Cs₂SiS₃ (C2/m, No. 12) (at a temperature of 300 K) was studied in r2SCAN+rVV10, where its lattice contribution to the thermal conductivity along a within one grain of size 100 nm equals 0.51 W m⁻¹ K⁻¹, its b-axis κph within one 100 nm crystallite equals 0.71 W m⁻¹ K⁻¹ and its intragranular κ_lat along the c axis (grain size 100 nm) equals 0.44 W m⁻¹ K⁻¹.

Ba2LuIrO6 (Fm-3m) was studied in Meep, on r2SCAN, where its WGP extinction ratio at 248 nm equals 4.6 dB and its wire-grid transmittance T at λ = 248 nm equals 85 %.

the K₃SbSe₃ (210) surface (P2₁3, No. 198) (outermost layer Sb, subsurface K and Se) was studied in r2SCAN+rVV10, where its height of occupied surface states above the valence-band maximum (VBM) equals 0.69 eV, its E_CBM − ESS (lowest unoccupied surface state) equals 0.70 eV and its mean in-plane tensile surface stress equals 0.1 N/m.

Within r²SCAN, La₃Y₇ (C2/m, No. 12) is found to have a bulk modulus of 32 GPa.

Within r²SCAN, SrCrTiO₆ (P1̄, No. 2) is found to have a calculated smallest direct gap of 2.37 eV.

Within r2SCAN + spin-orbit coupling, free holes in orthorhombic vanadium pentoxide (Pmmn, No. 59) is found to have a peak thermoelectric power factor per relaxation time at 300 K of 18 ×10¹⁰ W/(m K² s), a peak thermoelectric power factor per relaxation time at 600 K of 42 ×10¹⁰ W/(m K² s) and a peak thermoelectric power factor per relaxation time at 900 K of 56 ×10¹⁰ W/(m K² s).

α-NiS (P63/mmc) (double counting: following, kelvin: 600) was studied in PBEsol+DMFT at 600 K, where its magnetic-ion share of the DMFT DOS at the gap edge where that share is smaller (0 if gapless or if a wide band sets the gap) equals 0.00 %.

Within r2SCAN+rVV10, SrGdAuTe₂Se (Cmcm, No. 63) is found to have an average volume per atom of 28.4 Å3/atom.